DFT results

[rigid-ion Morse (force field)] MgZn₃O₄ [P4̄3m, No. 215]: conventional cell volume = 94.14 Å³, number of formula units Z = 1, volume per atom = 11.77 Å³
[r2SCAN+rVV10] Bi₂Sb₂PoTe₂ [R3̄m, No. 166]: conventional cell volume (hexagonal axes, 21 atoms) = 711.7 Å³
[r²SCAN] sodium cyanamide (Na₂CN₂) [C2/m, No. 12]: conventional cell volume (10 atoms) = 127.7 Å³
[r²SCAN] KAcSnO₄ [I4mm, No. 107]: conventional cell volume (14 atoms) = 215.6 Å³, volume per atom = 15.40 Å³
[r²SCAN] In₂Al₄N₃As₃ [P3m1, No. 156]: conventional cell volume = 213.3 Å³, number of atoms in the cell = 12, volume per atom = 17.77 Å³
[r2SCAN+rVV10] CaSiS₃ [C2/c, No. 15]: conventional cell volume (Z = 8) = 904.0 Å³
[r²SCAN] Mg₂Sc₂Co [I4/mmm, No. 139]: conventional cell volume = 202.8 Å³, number of formula units Z = 2
[SOGGA] TiRhCu₄ [F4̄3m, No. 216]: conventional cell volume = 293.9 Å³, number of atoms in the cell = 24